Calculated properties

Ba2AmS6 in P4_2/nmc; r2SCAN+rVV10 shifted to the HSE06 gap; theoretical absorption onset energy minus bandgap: 0.17 eV; energy at which direct absorption first reaches 10 per micrometre: 1.18 eV; optical absorption coefficient for vertical transitions at a wavelength of 589 nm: 9.1 per μm; ideal PCE at 0.5 μm absorber thickness (direct transitions only): 23.9 %
ZnTe (zinc telluride) in P6_422; r2SCAN+rVV10 shifted to the HSE06 gap; theoretical absorption onset energy minus bandgap: 0.24 eV; energy at which direct absorption first reaches 10 per micrometre: 2.83 eV; optical absorption coefficient for vertical transitions at a wavelength of 589 nm: 1.6 per μm; ideal PCE at 0.5 μm absorber thickness (direct transitions only): 24.5 %
Ba3SnNb2O9 in P-3m1; r2SCAN shifted to the HSE06 gap; theoretical absorption onset energy minus bandgap: 0.11 eV; energy at which direct absorption first reaches 10 per micrometre: 2.67 eV; optical absorption coefficient for vertical transitions at a wavelength of 589 nm: 0.65 per μm; ideal PCE at 0.5 μm absorber thickness (direct transitions only): 18.1 %
NaTlNbCl6 in P-31c; r2SCAN+rVV10 shifted to the HSE06 gap; theoretical absorption onset energy minus bandgap: 0.20 eV; energy at which direct absorption first reaches 10 per micrometre: 1.75 eV; optical absorption coefficient for vertical transitions at a wavelength of 589 nm: 0.039 per μm; ideal PCE at 0.5 μm absorber thickness (direct transitions only): 14.6 %
Rb4NiAs2 in R-3m; r2SCAN+rVV10 shifted to the HSE06 gap; theoretical absorption onset energy minus bandgap: 0.09 eV; energy at which direct absorption first reaches 10 per micrometre: 2.04 eV; ideal PCE at 0.5 μm absorber thickness (direct transitions only): 25.0 %
LiTl2AgS4 in I-4; r2SCAN+rVV10 shifted to the HSE06 gap; theoretical absorption onset energy minus bandgap: 0.02 eV; energy at which direct absorption first reaches 10 per micrometre: 2.16 eV; optical absorption coefficient for vertical transitions at a wavelength of 589 nm: 9.5 per μm; ideal PCE at 0.5 μm absorber thickness (direct transitions only): 32.2 %
ordered Cs1.5Na0.5MgPb in Pm; r2SCAN shifted to the HSE06 gap; theoretical absorption onset energy minus bandgap: 0.44 eV; energy at which direct absorption first reaches 10 per micrometre: 1.24 eV; optical absorption coefficient for vertical transitions at a wavelength of 589 nm: 63 per μm; ideal PCE at 0.5 μm absorber thickness (direct transitions only): 1.9 %
RbICl2 in R-3m; r2SCAN+rVV10 shifted to the HSE06 gap; theoretical absorption onset energy minus bandgap: 0.39 eV; energy at which direct absorption first reaches 10 per micrometre: 5.14 eV; optical absorption coefficient for vertical transitions at a wavelength of 589 nm: 0.00 per μm; ideal PCE at 0.5 μm absorber thickness (direct transitions only): 1.1 %
Na3MnV3S8 in R-3m; r2SCAN shifted to the HSE06 gap; theoretical absorption onset energy minus bandgap: 0.08 eV; energy at which direct absorption first reaches 10 per micrometre: 1.12 eV; optical absorption coefficient for vertical transitions at a wavelength of 589 nm: 17 per μm; ideal PCE at 0.5 μm absorber thickness (direct transitions only): 25.8 %
Pb6SeS5 in C2/m; r2SCAN+rVV10 shifted to the HSE06 gap; theoretical absorption onset energy minus bandgap: 0.15 eV; energy at which direct absorption first reaches 10 per micrometre: 1.93 eV; optical absorption coefficient for vertical transitions at a wavelength of 589 nm: 14 per μm; ideal PCE at 0.5 μm absorber thickness (direct transitions only): 22.8 %
ZrSnS3 in Pnma; r2SCAN+rVV10 shifted to the HSE06 gap; theoretical absorption onset energy minus bandgap: 0.33 eV; energy at which direct absorption first reaches 10 per micrometre: 2.60 eV; optical absorption coefficient for vertical transitions at a wavelength of 589 nm: 2.3 per μm; ideal PCE at 0.5 μm absorber thickness (direct transitions only): 22.6 %
USeCl in P-1; r2SCAN+rVV10 shifted to the HSE06 gap; theoretical absorption onset energy minus bandgap: 0.08 eV; energy at which direct absorption first reaches 10 per micrometre: 1.89 eV; optical absorption coefficient for vertical transitions at a wavelength of 589 nm: 23 per μm; ideal PCE at 0.5 μm absorber thickness (direct transitions only): 26.6 %
Tl2Sn2S3 in C2/c; r2SCAN+rVV10 shifted to the HSE06 gap; theoretical absorption onset energy minus bandgap: 0.32 eV; energy at which direct absorption first reaches 10 per micrometre: 2.19 eV; optical absorption coefficient for vertical transitions at a wavelength of 589 nm: 6.5 per μm; ideal PCE at 0.5 μm absorber thickness (direct transitions only): 20.5 %
PbPuO5 in C2/c; r2SCAN shifted to the HSE06 gap; theoretical absorption onset energy minus bandgap: 0.00 eV; energy at which direct absorption first reaches 10 per micrometre: 2.23 eV; optical absorption coefficient for vertical transitions at a wavelength of 589 nm: 5.8 per μm; ideal PCE at 0.5 μm absorber thickness (direct transitions only): 24.8 %
ScCr3O9 in Cc; r2SCAN+U shifted to the HSE06 gap; theoretical absorption onset energy minus bandgap: 0.01 eV; energy at which direct absorption first reaches 10 per micrometre: 2.30 eV; optical absorption coefficient for vertical transitions at a wavelength of 589 nm: 0.00 per μm; ideal PCE at 0.5 μm absorber thickness (direct transitions only): 16.6 %
SrAs2 in P2_1/c; r2SCAN+rVV10 shifted to the HSE06 gap; theoretical absorption onset energy minus bandgap: 0.38 eV; energy at which direct absorption first reaches 10 per micrometre: 1.82 eV; optical absorption coefficient for vertical transitions at a wavelength of 589 nm: 15 per μm; ideal PCE at 0.5 μm absorber thickness (direct transitions only): 21.8 %
Li2CuNiO4 in C2/c; r2SCAN+U shifted to the HSE06 gap; theoretical absorption onset energy minus bandgap: 0.46 eV; energy at which direct absorption first reaches 10 per micrometre: 2.62 eV; optical absorption coefficient for vertical transitions at a wavelength of 589 nm: 0.00 per μm; ideal PCE at 0.5 μm absorber thickness (direct transitions only): 10.9 %
Zn4AsPI2 in I-4; r2SCAN+rVV10 shifted to the HSE06 gap; theoretical absorption onset energy minus bandgap: 0.05 eV; energy at which direct absorption first reaches 10 per micrometre: 3.54 eV; optical absorption coefficient for vertical transitions at a wavelength of 589 nm: 0.00 per μm; ideal PCE at 0.5 μm absorber thickness (direct transitions only): 9.5 %
LaFeIrO6 in P312; r2SCAN+U shifted to the HSE06 gap; theoretical absorption onset energy minus bandgap: 0.00 eV; energy at which direct absorption first reaches 10 per micrometre: 1.77 eV; optical absorption coefficient for vertical transitions at a wavelength of 589 nm: 37 per μm; ideal PCE at 0.5 μm absorber thickness (direct transitions only): 31.3 %
Rb2CuPu3O12 in P-1; r2SCAN shifted to the HSE06 gap; theoretical absorption onset energy minus bandgap: 0.12 eV; energy at which direct absorption first reaches 10 per micrometre: 2.52 eV; optical absorption coefficient for vertical transitions at a wavelength of 589 nm: 0.00 per μm; ideal PCE at 0.5 μm absorber thickness (direct transitions only): 12.2 %
LiAgIn2S4 in I-42m; r2SCAN shifted to the HSE06 gap; theoretical absorption onset energy minus bandgap: 0.05 eV; energy at which direct absorption first reaches 10 per micrometre: 3.41 eV; optical absorption coefficient for vertical transitions at a wavelength of 589 nm: 0.00 per μm; ideal PCE at 0.5 μm absorber thickness (direct transitions only): 18.0 %
BaTm2Te4 in Pnma; r2SCAN+rVV10 shifted to the HSE06 gap (remark: 4f levels left out); theoretical absorption onset energy minus bandgap: 0.83 eV; energy at which direct absorption first reaches 10 per micrometre: 2.78 eV; optical absorption coefficient for vertical transitions at a wavelength of 589 nm: 0.80 per μm; ideal PCE at 0.5 μm absorber thickness (direct transitions only): 13.0 %
Pb3Te2At2 in C2/m; r2SCAN shifted to the HSE06 gap + spin-orbit coupling; theoretical absorption onset energy minus bandgap: 0.07 eV; energy at which direct absorption first reaches 10 per micrometre: 1.36 eV; optical absorption coefficient for vertical transitions at a wavelength of 589 nm: 60 per μm; ideal PCE at 0.5 μm absorber thickness (direct transitions only): 19.6 %
BiGa2Se4 in P4/nnc; r2SCAN shifted to the HSE06 gap + spin-orbit coupling; theoretical absorption onset energy minus bandgap: 0.15 eV; energy at which direct absorption first reaches 10 per micrometre: 2.32 eV; optical absorption coefficient for vertical transitions at a wavelength of 589 nm: 0.00 per μm; ideal PCE at 0.5 μm absorber thickness (direct transitions only): 16.3 %
Sr2UO2N2 in I4/mmm; r2SCAN shifted to the HSE06 gap + spin-orbit coupling; theoretical absorption onset energy minus bandgap: 0.21 eV; energy at which direct absorption first reaches 10 per micrometre: 3.07 eV; optical absorption coefficient for vertical transitions at a wavelength of 589 nm: 1.9 per μm; ideal PCE at 0.5 μm absorber thickness (direct transitions only): 18.5 %
Ce2ZrSe5 in Pnma; r2SCAN shifted to the HSE06 gap; theoretical absorption onset energy minus bandgap: 0.13 eV; energy at which direct absorption first reaches 10 per micrometre: 2.66 eV; optical absorption coefficient for vertical transitions at a wavelength of 589 nm: 2.0 per μm; ideal PCE at 0.5 μm absorber thickness (direct transitions only): 28.5 %
monazite-type lanthanum chromate(V); r2SCAN+U shifted to the HSE06 gap; theoretical absorption onset energy minus bandgap: 0.11 eV; energy at which direct absorption first reaches 10 per micrometre: 2.51 eV; optical absorption coefficient for vertical transitions at a wavelength of 589 nm: 0.00 per μm; ideal PCE at 0.5 μm absorber thickness (direct transitions only): 9.8 %
PbTiO4 in I4_1md; r2SCAN shifted to the HSE06 gap; theoretical absorption onset energy minus bandgap: 0.52 eV; energy at which direct absorption first reaches 10 per micrometre: 3.68 eV; optical absorption coefficient for vertical transitions at a wavelength of 589 nm: 0.00 per μm; ideal PCE at 0.5 μm absorber thickness (direct transitions only): 3.7 %
Sm3NS3 in Pnma; r2SCAN shifted to the HSE06 gap (remark: 4f levels left out); theoretical absorption onset energy minus bandgap: 0.56 eV; energy at which direct absorption first reaches 10 per micrometre: 3.33 eV; optical absorption coefficient for vertical transitions at a wavelength of 589 nm: 0.00 per μm; ideal PCE at 0.5 μm absorber thickness (direct transitions only): 8.7 %
CsK3Ag2P2 in Pm; r2SCAN+rVV10 shifted to the HSE06 gap; theoretical absorption onset energy minus bandgap: 0.26 eV; energy at which direct absorption first reaches 10 per micrometre: 2.29 eV; optical absorption coefficient for vertical transitions at a wavelength of 589 nm: 3.6 per μm; ideal PCE at 0.5 μm absorber thickness (direct transitions only): 21.4 %
SrCeAgSe3 in Cmcm; r2SCAN+rVV10 shifted to the HSE06 gap; theoretical absorption onset energy minus bandgap: 1.22 eV; energy at which direct absorption first reaches 10 per micrometre: 4.19 eV; optical absorption coefficient for vertical transitions at a wavelength of 589 nm: 0.00 per μm; ideal PCE at 0.5 μm absorber thickness (direct transitions only): 3.3 %
Tl2PaU2Se6 in C2/m; r2SCAN+rVV10 shifted to the HSE06 gap; theoretical absorption onset energy minus bandgap: 0.09 eV; energy at which direct absorption first reaches 10 per micrometre: 1.22 eV; optical absorption coefficient for vertical transitions at a wavelength of 589 nm: 8.3 per μm; ideal PCE at 0.5 μm absorber thickness (direct transitions only): 30.0 %